First-principles data

ZrNb3C4 (space group #65) / r2SCAN / colour CIELAB (L*): 66 / colour CIELAB (a*): 6 / colour CIELAB (b*): 3 / colour CIELAB (C*): 7
Cu3Au-type Pt3In / r2SCAN / colour CIELAB (L*): 86 / colour CIELAB (a*): -5 / colour CIELAB (b*): 7 / colour CIELAB (C*): 8
BaAu10In2 (space group #69) / r2SCAN / colour CIELAB (L*): 88 / colour CIELAB (a*): -3 / colour CIELAB (b*): 10 / colour CIELAB (C*): 10
SrNiPdAs2 (space group #119) / r2SCAN / colour CIELAB (L*): 75 / colour CIELAB (a*): -3 / colour CIELAB (b*): 10 / colour CIELAB (C*): 11
ScRhAu2 (space group #139) / r2SCAN / colour CIELAB (L*): 78 / colour CIELAB (a*): -2 / colour CIELAB (b*): 1 / colour CIELAB (C*): 2
Mg8GaAl2 (space group Immm) / r2SCAN / colour CIELAB (L*): 92 / colour CIELAB (a*): -1 / colour CIELAB (b*): -1 / colour CIELAB (C*): 1
LaPd2Zn3 (space group #191) / r2SCAN / colour CIELAB (L*): 78 / colour CIELAB (b*): 12 / colour CIELAB (C*): 14
Cr2Ir (space group Fd-3m) / r2SCAN / colour CIELAB (L*): 85 / colour CIELAB (a*): -2 / colour CIELAB (b*): -1 / colour CIELAB (C*): 2
HfPdZn11 (space group C2/m) / r2SCAN / colour CIELAB (L*): 80 / colour CIELAB (a*): 2 / colour CIELAB (b*): 3 / colour CIELAB (C*): 3
WNiIr (space group Imm2) / r2SCAN / colour CIELAB (L*): 82 / colour CIELAB (a*): 1 / colour CIELAB (b*): 2 / colour CIELAB (C*): 2
Zr2PdPt9 (space group #123) / r2SCAN / colour CIELAB (L*): 83 / colour CIELAB (a*): 0.00 / colour CIELAB (b*): 5 / colour CIELAB (C*): 5
Er2Ti3Si4 (space group #92) / r2SCAN / colour CIELAB (L*): 74 / colour CIELAB (a*): -1 / colour CIELAB (b*): 3 / colour CIELAB (C*): 3